r²SCAN gives γ-Ta$_{2}$Ba$_{4}$O$_{9}$ [#176] a specific heat at 300 K of 0.295 J/(g K).
r²SCAN gives chalcopyrite silver thiogallate a specific heat at 300 K of 0.378 J/(g K).
r²SCAN gives Ag3Sn2Ge3P6 [I-43m] a specific heat at 300 K of 0.333 J/(g K).
r²SCAN predicts that rhombohedral WIn$_{6}$O$_{12}$ [#148] has a specific heat at 300 K of 0.354 J/(g K).
r²SCAN predicts that trigonal NbAl$_{3}$Ca$_{3}$Si$_{2}$O$_{14}$ [#150] has a specific heat at 300 K of 0.694 J/(g K).
r²SCAN predicts that rhombohedral BaHfB$_{2}$O$_{6}$ [#167] has a specific heat at 300 K of 0.380 J/(g K).
r²SCAN gives In4GeS4 [Pa-3] a specific heat at 300 K of 0.316 J/(g K).
r²SCAN predicts that Y3TaO7 [C2221] has a specific heat at 300 K of 0.389 J/(g K).
r²SCAN gives orthorhombic CdMg$_{3}$O$_{4}$ [#31] a specific heat at 300 K of 0.611 J/(g K).
r2SCAN+rVV10 gives chalcopyrite copper aluminum ditelluride a specific heat at 300 K of 0.273 J/(g K).
r2SCAN+rVV10 predicts that Cd3ZnTe4 [P-43m] has a specific heat at 300 K of 0.214 J/(g K).